First-principles data

Crystal, Symmetry, Functional, Result
monoclinic SnSr₄NaSe₂S₂, P2/c, DFT-r2SCAN, formation energy -1.9 eV/atom
trigonal Au₂Ca₃Sb, P3̄m1, DFT-r2SCAN, absorption of a small sphere in water (400 to 700 nm) 22 μm²/μm³; absorption of a small sphere in water (700 to 1350 nm) 5.2 μm²/μm³